monoclinic LiMnIrO$_{6}$ [C2] by r2SCAN shifted to the HSE06 gap => calculated offset of the absorption onset above the band gap 0.04 eV, direct-transition absorption onset at α = 10 × 10⁴ cm⁻¹ 0.87 eV, direct contribution to the absorption coefficient at 589 nm 29 per μm, ideal solar cell efficiency for a 0.5 μm thick absorber with direct absorption only 25.1 %
tetragonal Cs$_{2}$AmCl$_{4}$ [I4/mmm] by r2SCAN+rVV10 => μ_Am 6.46 μB
Ag2BiSbSe4 [Imma], F on Se's site, site 8i at 0.24 0.25 0.0 by r2SCAN with HSE06 band edges (remark: further charges may be stable) => (+/−) transition level above the valence band 0.63 eV, (+/−) transition level below the conduction band 0.03 eV
orthorhombic TiNbVSn [Pmmm], double counting: fixed, bands: pbesol, kelvin: 600 by PBEsol+DMFT at 600 K with a fixed double counting, paramagnetic => charge gap of the paramagnetic DMFT solution 0.0 eV, mass enhancement m*/m from DFT+DMFT 1.50, linear specific-heat coefficient γ (DMFT, per f.u.) 30.3 mJ/(mol K²), largest long-lived local moment of the paramagnet along a single axis from dynamical mean-field theory 1.00 μB, maximum DMFT instantaneous local moment √⟨m_z²⟩ 2.16 μB
monoclinic CsRbGeSe$_{2}$S [C2/m] by r2SCAN+rVV10 => n(Ge 4p) per atom summed over filled states 2.3, n(Se 4p) per atom summed over filled states 4.7, centroid of the occupied Se 4p PDOS (E$_{VBM}$ = 0) -1.45 eV, n(S 3p) per atom summed over filled states 4.9, centroid of the occupied S 3p PDOS (E$_{VBM}$ = 0) -1.37 eV
hexagonal Zr$_{4}$InC$_{2}$Bi [P$\bar{6}$m2] by r²SCAN => Bi-site V$_{zz}$ -54.6 ×10²¹ V/m², EFG asymmetry (Bi) 0.00, absolute value of the nuclear quadrupole coupling constant of bismuth 557 MHz, highest nuclear quadrupole resonance frequency of bismuth 92.8 MHz
orthorhombic LaY$_{4}$S$_{6}$ [Cmcm] by r²SCAN => n(La 5d) per atom summed over filled states 1.7, n(La 4f) per atom summed over filled states 0.2, La 4f-band center vs. E$_{F}$ (occupied states) -3.04 eV, n(Y 4d) per atom summed over filled states 2.0, n(S 3p) per atom summed over filled states 4.7, S 3p-band center vs. E$_{F}$ (occupied states) -4.81 eV
cubic HfPdPb [F$\bar{4}$3m] by PET-OMat-S (machine-learned potential) => lowest zone-centre optic mode frequency (negative when imaginary) 120.2 cm^-1, average κ$_{L}$ at 300 K 7.933 W m⁻¹ K⁻¹, isotopically pure lattice thermal conductivity κ$_{pure}$ at 300 K, averaged over x, y and z 7.983 W m⁻¹ K⁻¹
a-GeSbTe (atomic ratio Ge:Sb:Te = 48:14:38) by r2SCAN with HSE06's shift (remark: a learned potential made the glass; this method failed a lab check: Tauc gap, between like materials) => calculated Tauc gap 0.268 eV
CoBe4Si [F-43m], spin-orbit: if heavy by r2SCAN with the coupling to phonons => Sommerfeld coefficient γ (r2SCAN, SOC-corrected where applicable) 4.95 mJ/(mol K²)
orthorhombic Ba$_{2}$Sr$_{3}$Mg$_{2}$ [Cmmm] by r²SCAN => average QTAIM charge of Ba 0.65 e, average QTAIM charge of Sr 0.60 e, average QTAIM charge of Mg -1.54 e
tetragonal Ti₂Ni₂AlBi [#122], vacancy on the nickel sublattice by r2SCAN with HSE06 band edges => (2+/+) double donor level above the valence band 0.16 eV, (2+/+) double donor level below the conduction band 0.50 eV, (+/0) donor level above the valence band 0.33 eV, (+/0) donor level below the conduction band 0.33 eV
BeGa2Te4 [I-4], +1% biaxial strain in the (001) plane by PBEsol => mean atomic volume 28 Å³/atom
orthorhombic Ba$_{5}$Bi$_{3}$O$_{11}$ [Amm2] by r²SCAN => n(O 2p) per atom summed over filled states 5.1, O 2p-band center vs. E$_{F}$ (occupied states) -3.42 eV
monoclinic V$_{2}$Ni$_{8}$Ir [C2/m] by r²SCAN => first-neighbor distance r(V–Ni) 2.40 Å, first-neighbor distance r(Ni–Ir) 2.50 Å
Y3Si5 on AlAs(110) by r2SCAN with HSE06 band edges (remark: this method failed a lab check: a barrier's change between two contacts on one III–V crystal; this method failed a lab check: a barrier's change between two nitrides or other such compounds on Si or Ge) => E$_{c}$ − E$_{F}$ at the interface 0.68 eV, E$_{F}$ − E$_{v}$ at the interface 1.31 eV